AgPtBr2F4 in C2/m was studied in r²SCAN, where its conventional cell volume equals 285.6 Å³, its number of formula units Z equals 2 and its volume per atom equals 17.85 Å³. Within PBEsol, Ir2Co2RhAl5 in C2/m is found to have a cell volume (Z = 2) of 253.1 Å³ and a volume per atom of 12.65 Å³. hcp dysprosium was studied in r²SCAN, where its unit cell volume equals 64.58 Å³ and its number of atoms in the cell equals 2. Within rigid-ion Morse (force field), GeSi3O8 in Immm is found to have a volume of the unit cell of 206.9 Å³ and a number of formula units Z of 2. Hg2AuBi in F-43m was studied in PBE, where its unit cell volume equals 394.4 Å³ and its number of atoms in the cell equals 16. Bi5SbSe2Te7 in P3m1 was studied in rVV10, where its cell volume V equals 514.9 Å³ and its number of atoms in the cell equals 15. Within r²SCAN+D3(BJ), BBr3 (boron tribromide) in P6_3/m is found to have a volume of the unit cell (8 atoms) of 245.0 Å³. Within PBEsol, BaWO4 in I41/amd is found to have a volume of the conventional unit cell (24 atoms) of 454.8 Å³.